Simulation summary

| Compound | Symmetry | System | Method | Remark | Result |
|---|---|---|---|---|---|
| Na$_{3}$SbF$_{6}$ | P2$_{1}$/c, #14 | - | r2SCAN meta-GGA | - | formation energy per atom -2.72 eV atom⁻¹ |
| Ac$_{4}$N$_{2}$Te$_{2}$Se | C2/m, #12 | - | r2SCAN+rVV10 | - | electron effective mass along b 0.34 m0; electron effective mass along a direction 11° from [001] 1.5 m0; CB effective mass m$_{e}$* at 11° from the a* direction 7.1 m0 |
| chalcopyrite CdSiAs$_{2}$(001) | - | a half layer of As termination above CdSi | r2SCAN meta-GGA | - | outward shift δz of outer As atoms with respect to mid-slab 0.17 angstrom |
| ordered Y$_{3}$GeTe$_{1.5}$S$_{0.5}$ | C2/m, #12 | - | r2SCAN+rVV10 | - | unscreened intraband plasma energy 3.49 eV; lowest bare plasma energy over all polarisations 2.72 eV; lowest volume plasmon energy E$_{p}$ 1.04 eV; width of the transparent window on the high-energy side of the plasmon 0.00 eV; solar absorptance of an opaque sample 62 %; T$_{lum}$ (film thickness 10 nm) 45 % |
| Ca$_{3}$Cu$_{4}$Sn$_{4}$ | Immm, #71 | - | r2SCAN meta-GGA | - | product of resistivity and electron mean free path along the least favourable axis 20.7 ×10⁻¹⁶ Ω m² |
| MgAuO2 | Cmmm | - | HSE06 + SOC | - | undoped Seebeck coefficient at 300 K 322 μV/K; undoped Seebeck coefficient at 600 K 191 μV/K; undoped Seebeck coefficient at 900 K 152 μV/K |
| V$_{2}$O$_{3}$F$_{3}$ | P1, #1 | - | r2SCAN+U | - | conduction-band effective mass 5.20 m0 |
| Ti2VCo | P4/mmm | - | r2SCAN meta-GGA | - | shear elastic modulus 67.2 GPa; Young's modulus 172 GPa; transverse contraction ratio 0.28; mass density 5.88 g/cm³; bulk modulus (K) 128 GPa; universal anisotropy 0.08 |
| ordered Mg$_{0.25}$Cd$_{0.25}$Hg$_{0.5}$Se | Pmm2, #25 | - | TPSSh | doubtful: it includes the strain energy of another functional's geometry | energy per atom referenced to the I$\bar{4}$2m atomic arrangement -0.229 meV atom⁻¹ |
| LuF$_{3}$ | Pm$\bar{3}$m, #221 | neutral F self-interstitial (F$_\text{i}$), 32-atom cell, Lu-rich | HSE06 hybrid DFT | - | energy of formation 6.37 eV |
| K2TlWBr8 | P-1 | - | r2SCAN+U+rVV10 | - | energy above hull (E$_{hull}$) 78 meV atom⁻¹; mass density 4.68 g/cm³ |
| Hf$_{6}$NbCr$_{2}$In$_{3}$ | Cmmm, #65 | - | MACE-MPA-0 (machine-learned potential) | - | mean atomic volume 19.8 Å³/atom |